Fe3RhPd4 intermetallic (No. 51); r2SCAN; energy above hull (E_hull) 84 meV per atom; cohesive energy of the solid 4.58 eV/atom; density of states at the Fermi level 0.56 per eV per atom; γ_band 10.48 mJ/(mol K²); mass density 10.38 g cm⁻³
YMgCu intermetallic (No. 189); r2SCAN; energy above hull (E_hull) 1 meV per atom; cohesive energy of the solid 3.45 eV/atom; density of states at the Fermi level 0.77 per eV per atom; γ_band 5.43 mJ/(mol K²); mass density 4.59 g cm⁻³
La3MgAg4 (P4/mmm); r2SCAN; energy above hull (E_hull) 59 meV per atom; cohesive energy of the solid 3.34 eV/atom; density of states at the Fermi level 0.91 per eV per atom; γ_band 17.20 mJ/(mol K²); mass density 7.09 g cm⁻³
LaCu6P2 (P4/mmm); r2SCAN; energy above hull (E_hull) 28 meV per atom; cohesive energy of the solid 4.23 eV/atom; density of states at the Fermi level 0.37 per eV per atom; γ_band 7.83 mJ/(mol K²); mass density 7.34 g cm⁻³
Ba12MgAu6 intermetallic (No. 204); r2SCAN; energy above hull (E_hull) 26 meV per atom; cohesive energy of the solid 2.97 eV/atom; density of states at the Fermi level 0.91 per eV per atom; γ_band 40.9 mJ/(mol K²); mass density 5.76 g cm⁻³; SOC-corrected formation energy -0.513 eV/atom
La8Ir3Te4Se (R-3m); r2SCAN+rVV10; energy above hull (E_hull) 17 meV per atom; cohesive energy of the solid 5.82 eV/atom; density of states at the Fermi level 0.68 per eV per atom; γ_band 25.6 mJ/(mol K²); mass density 7.73 g cm⁻³; SOC-corrected formation energy -1.470 eV/atom
Nb4MoS10 (niobium molybdenum sulfide) (No. 160); r2SCAN+rVV10; energy above hull (E_hull) 15 meV per atom; cohesive energy of the solid 5.42 eV/atom; density of states at the Fermi level 0.44 per eV per atom; γ_band 15.6 mJ/(mol K²); mass density 4.51 g cm⁻³
La2Zr3Zn2 intermetallic (No. 160); r2SCAN; energy above hull (E_hull) 98 meV per atom; cohesive energy of the solid 4.08 eV/atom; density of states at the Fermi level 0.64 per eV per atom; γ_band 10.50 mJ/(mol K²); mass density 6.53 g cm⁻³
Ni2PdPt intermetallic (No. 123); r2SCAN; energy above hull (E_hull) 31 meV per atom; cohesive energy of the solid 4.82 eV/atom; density of states at the Fermi level 1.20 per eV per atom; γ_band 11.32 mJ/(mol K²); mass density 13.38 g cm⁻³; SOC-corrected formation energy -0.046 eV/atom
SrAu4Zn intermetallic (No. 12); r2SCAN; energy above hull (E_hull) 52 meV per atom; cohesive energy of the solid 3.30 eV/atom; density of states at the Fermi level 0.32 per eV per atom; γ_band 4.56 mJ/(mol K²); mass density 12.31 g cm⁻³; SOC-corrected formation energy -0.477 eV/atom
HfMnAs2 (hafnium manganese arsenide) (No. 187); r2SCAN; energy above hull (E_hull) 98 meV per atom; cohesive energy of the solid 4.57 eV/atom; density of states at the Fermi level 0.48 per eV per atom; γ_band 4.56 mJ/(mol K²); mass density 8.41 g cm⁻³; SOC-corrected formation energy -0.735 eV/atom
TiVGa2 intermetallic (No. 123); r2SCAN; energy above hull (E_hull) 17 meV per atom; cohesive energy of the solid 4.17 eV/atom; density of states at the Fermi level 0.47 per eV per atom; γ_band 4.40 mJ/(mol K²); mass density 6.65 g cm⁻³
Sc3Ru3Sn2Si (scandium ruthenium tin silicide) (No. 189); r2SCAN; energy above hull (E_hull) 0.0 meV per atom; cohesive energy of the solid 5.45 eV/atom; density of states at the Fermi level 0.28 per eV per atom; γ_band 6.03 mJ/(mol K²); mass density 7.42 g cm⁻³; SOC-corrected formation energy -0.760 eV/atom
Nb2IrAl3 (P63/mmc); r2SCAN; energy above hull (E_hull) 0.0 meV per atom; cohesive energy of the solid 5.83 eV/atom; density of states at the Fermi level 0.52 per eV per atom; γ_band 7.38 mJ/(mol K²); mass density 8.22 g cm⁻³; SOC-corrected formation energy -0.702 eV/atom
V2CrIr2CuAl2 (No. 115); r2SCAN; energy above hull (E_hull) 62 meV per atom; cohesive energy of the solid 5.31 eV/atom; density of states at the Fermi level 0.39 per eV per atom; γ_band 7.36 mJ/(mol K²); mass density 10.26 g cm⁻³; SOC-corrected formation energy -0.536 eV/atom
HfZr6Rh2 (C2/m); r2SCAN; energy above hull (E_hull) 41 meV per atom; cohesive energy of the solid 6.08 eV/atom; density of states at the Fermi level 0.88 per eV per atom; γ_band 18.72 mJ/(mol K²); mass density 8.45 g cm⁻³; SOC-corrected formation energy -0.374 eV/atom
NiPtBi4 intermetallic (No. 14); r2SCAN+rVV10; energy above hull (E_hull) 27 meV per atom; cohesive energy of the solid 3.65 eV/atom; density of states at the Fermi level 0.33 per eV per atom; γ_band 4.62 mJ/(mol K²); mass density 12.48 g cm⁻³; SOC-corrected formation energy -0.056 eV/atom
Ca2Bi3 intermetallic (No. 71); r2SCAN+rVV10; energy above hull (E_hull) 25 meV per atom; cohesive energy of the solid 3.15 eV/atom; density of states at the Fermi level 0.48 per eV per atom; γ_band 5.65 mJ/(mol K²); mass density 7.38 g cm⁻³; SOC-corrected formation energy -0.722 eV/atom
CeCo2GeN (No. 63); r2SCAN; energy above hull (E_hull) 29 meV per atom; cohesive energy of the solid 5.11 eV/atom; density of states at the Fermi level 0.62 per eV per atom; γ_band 7.35 mJ/(mol K²); mass density 8.29 g cm⁻³
Ba9Ga4 intermetallic (No. 87); r2SCAN; energy above hull (E_hull) 23 meV per atom; cohesive energy of the solid 2.57 eV/atom; density of states at the Fermi level 1.24 per eV per atom; γ_band 38.0 mJ/(mol K²); mass density 4.66 g cm⁻³
Sc3NbAl8 intermetallic (No. 160); r2SCAN; energy above hull (E_hull) 24 meV per atom; cohesive energy of the solid 4.42 eV/atom; density of states at the Fermi level 0.40 per eV per atom; γ_band 11.4 mJ/(mol K²); mass density 3.55 g cm⁻³
TiRuSn (Pnma); r2SCAN; energy above hull (E_hull) 153 meV per atom; cohesive energy of the solid 5.15 eV/atom; density of states at the Fermi level 0.43 per eV per atom; γ_band 3.00 mJ/(mol K²); mass density 8.87 g cm⁻³; SOC-corrected formation energy -0.405 eV/atom
La6FeAs2 (lanthanum iron arsenide) (No. 189); r2SCAN+rVV10; energy above hull (E_hull) 93 meV per atom; cohesive energy of the solid 4.77 eV/atom; density of states at the Fermi level 0.95 per eV per atom; γ_band 20.07 mJ/(mol K²); mass density 6.92 g cm⁻³
Au2AgGa (P4/mmm); r2SCAN; energy above hull (E_hull) 86 meV per atom; cohesive energy of the solid 3.20 eV/atom; density of states at the Fermi level 0.26 per eV per atom; γ_band 2.44 mJ/(mol K²); mass density 13.88 g cm⁻³; SOC-corrected formation energy -0.061 eV/atom